Simulation summary

r²SCAN+rVV10 predicts that ThIn2HgI6 in R3 has a calculated band gap of 2.10 eV. r²SCAN predicts that OsMnPb2O8 in Cmmm has a formation energy of -1.19 eV/atom. r²SCAN+rVV10 gives BaAg2SnSb2 in P-3m1 a reflectance (450 nm) of 59 %, a reflectance (550 nm) of 59 %, a reflectance (633 nm) of 60 % and a reflectance (650 nm) of 60 %. r²SCAN+rVV10 predicts that SnCoNiS4 in Pnma has a formation energy of -0.42 eV/atom.